{"compound": "CdCoO4Pb", "space_group": "Imma", "method": "r2SCAN+U", "spacing between the uppermost valence band and the next one of like spin [eV]": 0.00}
{"compound": "As2Cu2MnO8", "space_group": "P-1", "method": "r2SCAN+U", "spacing between the uppermost valence band and the next one of like spin [eV]": 0.39}
{"compound": "Cl8CsRb2Tc", "space_group": "P2/m", "method": "r2SCAN+rVV10", "spacing between the uppermost valence band and the next one of like spin [eV]": 0.11}
{"compound": "Br2Cl6MoTl3", "space_group": "P-1", "method": "r2SCAN+U+rVV10", "spacing between the uppermost valence band and the next one of like spin [eV]": 0.22}
{"compound": "NpO6Ti2", "space_group": "C2/m", "method": "r²SCAN", "spacing between the uppermost valence band and the next one of like spin [eV]": 0.02}
{"compound": "O7Ti2V2", "space_group": "C2/m", "method": "r2SCAN+U", "spacing between the uppermost valence band and the next one of like spin [eV]": 0.00}
{"compound": "BCsPuS4", "space_group": "P-1", "method": "r²SCAN", "spacing between the uppermost valence band and the next one of like spin [eV]": 0.12}
{"compound": "BaFe(CO3)2", "space_group": "P-1", "method": "r2SCAN+U", "spacing between the uppermost valence band and the next one of like spin [eV]": 1.43}
{"compound": "K2Li2NpSe4", "space_group": "C2/m", "method": "r2SCAN+rVV10", "spacing between the uppermost valence band and the next one of like spin [eV]": 0.08}
{"compound": "MnO3Ti", "space_group": "Cmcm", "method": "r2SCAN+U", "spacing between the uppermost valence band and the next one of like spin [eV]": 0.72}
{"compound": "MnVO4", "space_group": "Imma", "method": "r2SCAN+U", "spacing between the uppermost valence band and the next one of like spin [eV]": 0.00}
{"compound": "Cs2MnBr4", "space_group": "Pnma", "method": "r2SCAN+U+rVV10", "spacing between the uppermost valence band and the next one of like spin [eV]": 0.00}